- Pnma Co2Si(100) on P63mc CdSe(11-20): r2SCAN+rVV10 closest atomic contact across the interface 2.33 Å, interface dipole -0.48 eV
- PbZn3Te4 (space group P-43m): PET-OMat-S (machine-learned potential) enthalpy of formation -0.34 eV/atom
- NiPbH6 (space group R-3m), -2.4% biaxial strain in the (10-10) plane: HSE06+BSE index of refraction at 589 nm (excitons included) 3.401
- PuTcF7 (space group P21): r2SCAN+U cell volume per atom 15.7 Å3/atom